Computed values

Task: estimate the r2SCAN + spin-orbit coupling result for Cu2ZrTeSe2 (space group C2/m) (remark: The undoped crystal's own electrons and holes change the coefficient by 10 μV/K or more up to 10¹⁸ per cm³ at 300 K, up to 10¹⁹ at 600 K and up to 10²⁰ at 900 K, and the second set's often at heavier doping and lower temperature too. Those values hang on the gap, and on giving electrons and holes the same relaxation time. r2SCAN usually makes a gap too narrow. HSE06 gives these bands a gap of 0.57 eV).
Answer: intrinsic Seebeck coefficient at 300 K with DOS scattering 303 μV K⁻¹, intrinsic Seebeck coefficient at 600 K with DOS scattering 196 μV K⁻¹ and intrinsic Seebeck coefficient at 900 K with DOS scattering 153 μV K⁻¹

Q: What does DFT (r2SCAN) give for RaS2 (space group C2/c) (remark: without LO-TO splitting)?
A: The maximum zone-center phonon frequency (no LO-TO splitting) is 474 1/cm.

Q: What does DFT (r2SCAN) give for BaB2S4 (space group P21/c) (remark: without LO-TO splitting)?
A: The maximum zone-center phonon frequency (no LO-TO splitting) is 765 1/cm.

Task: estimate the DFT (r2SCAN) result for SrGaAl3 (space group I4mm).
Answer: imaginary part of the dielectric constant due to interband transitions at 3 eV 20 and imaginary part of the dielectric constant due to interband transitions at 5 eV 4.1